Calculated properties

r²SCAN+U+rVV10 predicts that K2CoI3Br in P21/m has a Curie–Weiss temperature of -11 K.
r2SCAN meta-GGA gives La₃GdN₄ in P1 a Curie–Weiss temperature of 6.8 K.
r²SCAN+U predicts that Tl3MoF7 in Cm has a Curie–Weiss temperature of 0.31 K.
r²SCAN+U gives CrSi₄O₁₀ in P1̄ a Curie–Weiss temperature of 29 K.
r²SCAN+U gives SrCo2(AsO4)2 in R-3 a Curie–Weiss temperature of 36 K.
r²SCAN+U gives Ra₄CaMn₂MoO₁₂ in R3m a Curie–Weiss temperature of -45 K.
r²SCAN+U predicts that FeNb₂O₆ (iron(II) niobate) in P4₂/mnm has a Curie–Weiss temperature of -6.1 K.
r2SCAN meta-GGA predicts that Fe₂VS₄ in Cm has a Curie–Weiss temperature of -1260 K.
r²SCAN+U predicts that Ba2Fe(HP2O7)(P2O7) in P1 has a Curie–Weiss temperature of -3.3 K.
r²SCAN+U gives Ca₃Cu₃(AsO₄)₄ in C2 a Curie–Weiss temperature of -20 K.
r²SCAN+rVV10 predicts that C₂₂H₂₈MnN₆O₁₀S₂ in P1̄ has a Curie–Weiss temperature of -0.38 K.
r²SCAN+U predicts that MnTa₂O₆ (manganese tantalate) in Pbcn has a Curie–Weiss temperature of -11 K. Experimentally, it has a Curie-Weiss temperature of -22 K (ceramic, Curie-Weiss fit 90-300 K).
r²SCAN+U gives FeGe2O4 in P4122 a Curie–Weiss temperature of 19 K.
r²SCAN+U predicts that Rb₃NiO₃ in Cmcm (remark: Some of its fitted couplings may be false, so none of these values can be relied on) has a Curie–Weiss temperature of 0.063 K.
r2SCAN meta-GGA predicts that Ti₄CuZn₃ in P4/mmm has a Curie–Weiss temperature of 280 K.
r2SCAN meta-GGA gives LaAlIrO6 in P-31c a Curie–Weiss temperature of -213 K.
r²SCAN+U predicts that MgFeF4 in P-1 has a Curie–Weiss temperature of -11 K.
r2SCAN meta-GGA gives SrRhO₂ in Cmcm a Curie–Weiss temperature of 95 K.
r2SCAN meta-GGA predicts that Cu2NiO3 in Pmmn has a Curie–Weiss temperature of -126 K.
r2SCAN meta-GGA gives Na₃TcO₄ in P2/c a Curie–Weiss temperature of 88 K.
r2SCAN meta-GGA predicts that Sc12Co5Sn in Immm has a Curie–Weiss temperature of 172 K.
r²SCAN+U gives BaNiPdO₄ in Imma a Curie–Weiss temperature of 7.9 K.